{"compound": "SbCoS3", "space_group": "P4mm", "method": "PET-MAD-S 1.6 (machine-learned potential)", "volume of the conventional unit cell (5 atoms) [Å³]": 96.82}